Simulation summary

O3 S1 Sr4 (Pm-3m) by GGA-PBE (remark: doubtful: the cell and its end members may not have kept one structure) => ΔH<sub>mix</sub> relative to SrO (Fm-3m) and SrS (Fm-3m) 201.6 meV atom⁻¹